Calculations on Ba2CuPO (P2_1/m) with r2SCAN yield a constant-volume heat capacity at 50 K of 45.0 J/(mol K), a constant-volume heat capacity at 100 K of 83.0 J/(mol K), a constant-volume heat capacity at 200 K of 109.5 J/(mol K), a constant-volume heat capacity at 298 K of 117.5 J/(mol K), a constant-volume heat capacity at 600 K of 123.0 J/(mol K) and a constant-volume heat capacity at 1000 K of 124.0 J/(mol K).
With r2SCAN, we obtain for Tm2S3 (Ia-3) a constant-volume heat capacity at 50 K of 33.0 J/(mol K), a constant-volume heat capacity at 100 K of 71.0 J/(mol K), a constant-volume heat capacity at 200 K of 105.0 J/(mol K), a constant-volume heat capacity at 298 K of 115.0 J/(mol K), a constant-volume heat capacity at 600 K of 122.0 J/(mol K) and a constant-volume heat capacity at 1000 K of 124.0 J/(mol K).
Calculations on Y5Co2O12 (P1) with r2SCAN+U yield a constant-volume heat capacity at 50 K of 34 J/(mol K), a constant-volume heat capacity at 100 K of 125 J/(mol K), a constant-volume heat capacity at 200 K of 281 J/(mol K), a constant-volume heat capacity at 298 K of 363 J/(mol K), a constant-volume heat capacity at 600 K of 441 J/(mol K) and a constant-volume heat capacity at 1000 K of 462 J/(mol K).
With r2SCAN+rVV10, we obtain for beta-copper tetraiodomercurate (Cu2HgI4) a constant-volume heat capacity at 50 K of 102.9 J/(mol K), a constant-volume heat capacity at 100 K of 148.4 J/(mol K), a constant-volume heat capacity at 200 K of 167.3 J/(mol K), a constant-volume heat capacity at 298 K of 171.5 J/(mol K), a constant-volume heat capacity at 600 K of 173.6 J/(mol K) and a constant-volume heat capacity at 1000 K of 174.3 J/(mol K).
Calculations on La3MgBi5 (P6_3/mcm) with r2SCAN+rVV10 yield a constant-volume heat capacity at 50 K of 138.6 J/(mol K), a constant-volume heat capacity at 100 K of 193.5 J/(mol K), a constant-volume heat capacity at 200 K of 216.0 J/(mol K), a constant-volume heat capacity at 298 K of 220.5 J/(mol K), a constant-volume heat capacity at 600 K of 223.2 J/(mol K) and a constant-volume heat capacity at 1000 K of 224.1 J/(mol K).
With r2SCAN, we obtain for V5S6 (P-31c) a constant-volume heat capacity at 50 K of 32 J/(mol K), a constant-volume heat capacity at 100 K of 114 J/(mol K), a constant-volume heat capacity at 200 K of 210 J/(mol K), a constant-volume heat capacity at 298 K of 242 J/(mol K), a constant-volume heat capacity at 600 K of 266 J/(mol K) and a constant-volume heat capacity at 1000 K of 272 J/(mol K).
With r2SCAN+U, we obtain for Bi2FeInO6 (R3) a constant-volume heat capacity at 50 K of 45 J/(mol K), a constant-volume heat capacity at 100 K of 100 J/(mol K), a constant-volume heat capacity at 200 K of 174 J/(mol K), a constant-volume heat capacity at 298 K of 207 J/(mol K), a constant-volume heat capacity at 600 K of 237 J/(mol K) and a constant-volume heat capacity at 1000 K of 245 J/(mol K).
Calculations on Ba2FeSbS5 (Pnma) with r2SCAN+rVV10 yield a constant-volume heat capacity at 50 K of 74.7 J/(mol K), a constant-volume heat capacity at 100 K of 141.3 J/(mol K), a constant-volume heat capacity at 200 K of 192.6 J/(mol K), a constant-volume heat capacity at 298 K of 208.8 J/(mol K), a constant-volume heat capacity at 600 K of 220.5 J/(mol K) and a constant-volume heat capacity at 1000 K of 223.2 J/(mol K).
With r2SCAN, we obtain for SrTi4(PO4)6 (R-3) a constant-volume heat capacity at 50 K of 77 J/(mol K), a constant-volume heat capacity at 100 K of 217 J/(mol K), a constant-volume heat capacity at 200 K of 430 J/(mol K), a constant-volume heat capacity at 298 K of 564 J/(mol K), a constant-volume heat capacity at 600 K of 752 J/(mol K) and a constant-volume heat capacity at 1000 K of 822 J/(mol K).
Calculations on FeCo6Al5 (Cmmm) with r2SCAN yield a constant-volume heat capacity at 50 K of 22 J/(mol K), a constant-volume heat capacity at 100 K of 109 J/(mol K), a constant-volume heat capacity at 200 K of 220 J/(mol K), a constant-volume heat capacity at 298 K of 258 J/(mol K), a constant-volume heat capacity at 600 K of 288 J/(mol K) and a constant-volume heat capacity at 1000 K of 295 J/(mol K).
With r2SCAN+rVV10, we obtain for HgC4N3H5Cl2 (P2_1/m) a constant-volume heat capacity at 50 K of 60 J/(mol K), a constant-volume heat capacity at 100 K of 102 J/(mol K), a constant-volume heat capacity at 200 K of 146 J/(mol K), a constant-volume heat capacity at 298 K of 180 J/(mol K), a constant-volume heat capacity at 600 K of 256 J/(mol K) and a constant-volume heat capacity at 1000 K of 306 J/(mol K).
With r2SCAN, we obtain for YBi2O4Cl (P4/mmm) a constant-volume heat capacity at 50 K of 44.0 J/(mol K), a constant-volume heat capacity at 100 K of 90.4 J/(mol K), a constant-volume heat capacity at 200 K of 144.8 J/(mol K), a constant-volume heat capacity at 298 K of 169.6 J/(mol K), a constant-volume heat capacity at 600 K of 191.2 J/(mol K) and a constant-volume heat capacity at 1000 K of 196.0 J/(mol K).
Calculations on BaCa2Ti2H14 (I4/mmm) with r2SCAN yield a constant-volume heat capacity at 50 K of 32 J/(mol K), a constant-volume heat capacity at 100 K of 76 J/(mol K), a constant-volume heat capacity at 200 K of 129 J/(mol K), a constant-volume heat capacity at 298 K of 188 J/(mol K), a constant-volume heat capacity at 600 K of 336 J/(mol K) and a constant-volume heat capacity at 1000 K of 412 J/(mol K).
With r2SCAN+rVV10, we obtain for Bi4In2S9 (P-3c1) a constant-volume heat capacity at 50 K of 136 J/(mol K), a constant-volume heat capacity at 100 K of 249 J/(mol K), a constant-volume heat capacity at 200 K of 330 J/(mol K), a constant-volume heat capacity at 298 K of 352 J/(mol K), a constant-volume heat capacity at 600 K of 369 J/(mol K) and a constant-volume heat capacity at 1000 K of 372 J/(mol K).
With r2SCAN, we obtain for Cr3Rh (Pm-3n) a constant-volume heat capacity at 50 K of 18.4 J/(mol K), a constant-volume heat capacity at 100 K of 56.4 J/(mol K), a constant-volume heat capacity at 200 K of 85.2 J/(mol K), a constant-volume heat capacity at 298 K of 92.8 J/(mol K), a constant-volume heat capacity at 600 K of 98.0 J/(mol K) and a constant-volume heat capacity at 1000 K of 99.2 J/(mol K).
Calculations on MnSn2(BO3)2 (C2/m) with r2SCAN+U+rVV10 yield a constant-volume heat capacity at 50 K of 42 J/(mol K), a constant-volume heat capacity at 100 K of 91 J/(mol K), a constant-volume heat capacity at 200 K of 154 J/(mol K), a constant-volume heat capacity at 298 K of 188 J/(mol K), a constant-volume heat capacity at 600 K of 239 J/(mol K) and a constant-volume heat capacity at 1000 K of 260 J/(mol K).